{"formula": "Sr2SbO2Te2", "sg": "C2/m", "xc": "r2SCAN+rVV10", "quadrupole coupling size (Sb) [MHz]": 77.5, "highest NQR line (Sb) [MHz]": 21.7, "field gradient Vzz (O) [×10²¹ V/m²]": 6.65, "field gradient's asymmetry (O)": 0.07, "quadrupole coupling size (O) [MHz]": 4.11, "highest NQR line (O) [MHz]": 1.23}
{"formula": "CaScPd2", "sg": "Fm-3m, no. 225", "xc": "r2SCAN", "volume [Å³ per atom]": 19.4}
{"formula": "Cs2Pd3Se4", "sg": "Fmmm", "xc": "r2SCAN+rVV10", "nearest neighbours (Pd–Se) [Å]": 2.47, "nearest neighbours (Cs–Se) [Å]": 3.73}
{"formula": "LiBeB5As", "sg": "Cmce, no. 64", "case": "point defect Ge_As", "xc": "the study of a defect (r2SCAN+rVV10, along one configuration coordinate)", "room-temperature width of the acceptor's emission band [eV]": 0.42, "defect's Huang-Rhys factor": 9.0}
{"formula": "Ga2Se2Te", "sg": "I41md, no. 109", "case": "-0.75% (001) biaxial strain", "xc": "r2SCAN+D3(BJ)", "hole mass (harmonic mean over directions) [m_e]": 0.483}
{"formula": "TbInSiO5", "sg": "P21/c, no. 14", "xc": "r2SCAN", "remark": "4f levels left out", "theoretical least direct gap [eV]": 3.43}
{"formula": "AlGaN2(000-1)–ZrRh3 interface", "xc": "r2SCAN", "interface energy [J/m²]": 1.65}
{"formula": "As2Se", "sg": "P-3m1", "xc": "r2SCAN+rVV10", "mean Bader basin volume (As) [Å³]": 21.4, "mean Bader basin volume (Se) [Å³]": 25.8}